Computed values

With DFT (r2SCAN), we obtain for orthorhombic Ta2RhAu [Pmmm, no. 47] an energy above hull (E_hull) of 60 meV/atom, a cohesive energy per atom of 6.48 eV atom⁻¹, a DOS(EF) of 0.63 per eV per atom, a band-structure Sommerfeld coefficient γ_band of 5.88 mJ/(mol K²), a ρ of 16.81 g cm⁻³ and a formation energy with SOC of -0.310 eV atom⁻¹.
Calculations on orthorhombic Ir4Ni [Immm, no. 71] with PBEsol+DMFT yield an electronic heat capacity coefficient of 15.055 mJ/(mol K²).
Calculations on tetragonal Sc3NiZn2 [P4/mmm, no. 123] with PBEsol+DMFT yield an electronic heat capacity coefficient of 10.548 mJ/(mol K²).
Calculations on monoclinic Pd8SbTe2 [C2/m, no. 12] with DFT (r2SCAN) yield an energy above hull (E_hull) of 29 meV/atom, a cohesive energy per atom of 3.95 eV atom⁻¹, a DOS(EF) of 0.42 per eV per atom, a band-structure Sommerfeld coefficient γ_band of 10.9 mJ/(mol K²), a ρ of 10.7 g cm⁻³ and a formation energy with SOC of -0.312 eV atom⁻¹.
Calculations on rhombohedral Ta7Rh6 [R-3m, no. 166] with PBEsol+DMFT yield an electronic heat capacity coefficient of 27.78 mJ/(mol K²).
With r²SCAN, harmonic, at constant volume, we obtain for orthorhombic cobalt monoboride (CoB) [Pnma, no. 62] a r²SCAN-calculated harmonic lattice heat capacity Cv at 298 K of 35.4 J/(mol K). As measured, it has a heat capacity of 34.6 J/(mol K) (B27, 298 K).
Calculations on Ni2ScTaO6 [R3] with r²SCAN+U yield a constant-volume heat capacity (Cv, 50 K) of 21 J/(mol K), a constant-volume heat capacity (Cv, 100 K) of 71 J/(mol K), a constant-volume heat capacity (Cv, 200 K) of 151 J/(mol K), a constant-volume heat capacity (Cv, 298 K) of 192 J/(mol K), a constant-volume heat capacity (Cv, 600 K) of 232 J/(mol K) and a constant-volume heat capacity (Cv, 1000 K) of 243 J/(mol K).
With DFT (r2SCAN), we obtain for tetragonal Hf3Ru2Ir [P4/mmm, no. 123] an energy above hull (E_hull) of 37 meV/atom, a cohesive energy per atom of 7.36 eV atom⁻¹, a DOS(EF) of 0.42 per eV per atom, a band-structure Sommerfeld coefficient γ_band of 5.94 mJ/(mol K²), a ρ of 15.11 g cm⁻³ and a formation energy with SOC of -0.898 eV atom⁻¹.
With DFT (r2SCAN), we obtain for cubic HfZrFeIr [F-43m, no. 216] an energy above hull (E_hull) of 55 meV/atom, a cohesive energy per atom of 6.56 eV atom⁻¹, a DOS(EF) of 0.39 per eV per atom, a band-structure Sommerfeld coefficient γ_band of 3.68 mJ/(mol K²), a ρ of 12.67 g cm⁻³ and a formation energy with SOC of -0.603 eV atom⁻¹.
With DFT (r2SCAN), we obtain for cubic Ta4Ir2N [Fd-3m, no. 227] an energy above hull (E_hull) of 35 meV/atom, a cohesive energy per atom of 8.05 eV atom⁻¹, a DOS(EF) of 0.83 per eV per atom, a band-structure Sommerfeld coefficient γ_band of 13.65 mJ/(mol K²), a ρ of 17.74 g cm⁻³ and a formation energy with SOC of -0.808 eV atom⁻¹.
With DFT (r2SCAN), we obtain for orthorhombic TaPd2 [Immm, no. 71] an energy above hull (E_hull) of 0.0 meV/atom, a cohesive energy per atom of 5.84 eV atom⁻¹, a DOS(EF) of 0.57 per eV per atom, a band-structure Sommerfeld coefficient γ_band of 4.02 mJ/(mol K²), a ρ of 14.03 g cm⁻³ and a formation energy with SOC of -0.455 eV atom⁻¹.
Calculations on triclinic cobalt pyroborate (Co2B2O5) [P-1, no. 2] with r²SCAN+U yield a constant-volume heat capacity (Cv, 50 K) of 17.1 J/(mol K), a constant-volume heat capacity (Cv, 100 K) of 56.7 J/(mol K), a constant-volume heat capacity (Cv, 200 K) of 110.7 J/(mol K), a constant-volume heat capacity (Cv, 298 K) of 142.2 J/(mol K), a constant-volume heat capacity (Cv, 600 K) of 189.9 J/(mol K) and a constant-volume heat capacity (Cv, 1000 K) of 209.7 J/(mol K).
With PBEsol+DMFT, we obtain for TiAg2 [P4/nmm] an electronic heat capacity coefficient of 4.989 mJ/(mol K²).
Calculations on orthorhombic Ba5SSe4 [Immm, no. 71] with PET-OMAD-S (machine-learned potential) yield a min. optical phonon freq. at Γ (imag. as negative) of 45.95 cm-1, an orientation-averaged linear thermal expansion coefficient αL(300 K) of 14.64 ×10⁻⁶ K⁻¹, a heat-capacity-weighted average of the mode Grüneisen parameters at 300 K of 1.470, a heat capacity at 300 K under constant pressure of 249.1 J/(mol K) and an entropy (298.15 K) of 458.3 J/(mol K).
With r²SCAN, harmonic, we obtain for cubic Ba6ThO8 [Fm-3m, no. 225] an upper edge divided by lower edge of the lowest-frequency gap in the r2SCAN phonon spectrum (set to 1 without a gap) of 1.16, a vibrational zero-point energy at the r²SCAN level of 35.2 meV/atom and a DFT (r2SCAN) vibrational entropy at T = 298 K of 504 J/(mol K).
Calculations on orthorhombic Hf3TiCN3 [Pmmm, no. 47] with PBEsol+DMFT yield an electronic heat capacity coefficient of 8.232 mJ/(mol K²).